Simulation summary

| compound | symmetry | functional | average net Bader charge per Ba atom [e] | average net Bader charge per Mn atom [e] | average net Bader charge per C atom [e] |
|---|---|---|---|---|---|
| BaMn2C2 | I4/mmm | r²SCAN | 1.26 | 0.94 | -1.58 |